Task: estimate the DFT-r2SCAN result for hexagonal NbCo2 (P63/mmc).
Answer: total spin moment 3.13 μB/formula unit

Q: What does DFT-r2SCAN give for hexagonal Ti6In2S (P-62m)?
A: The magnetic moment is 0.00 μB per formula unit.

Q: What does DFT (LDA) give for tetragonal NaFe2As2 (I4/mmm) (remark: other calculations of this phase find no net moment)?
A: The net moment per formula unit is 2.89 μB.

Task: estimate the HSE06+D3 result for cubic BeTe (F-43m).
Answer: magnetic moment 0.00 μB/formula unit

Task: estimate the DFT-r2SCAN result for rhombohedral Zr2BS (R-3m).
Answer: total spin moment 0.00 μB/formula unit

Task: estimate the DFT-r2SCAN result for rhombohedral Rh3In4Ge3 (R-3m).
Answer: magnetic moment 0.00 μB/formula unit

Task: estimate the DFT-r2SCAN result for hexagonal RbTiBr3 (P63/mmc).
Answer: total spin moment 0.00 μB/formula unit

Task: estimate the DFT-r2SCAN result for triclinic Mn13Fe4Co3B19 (P1).
Answer: total spin moment 37.74 μB per formula unit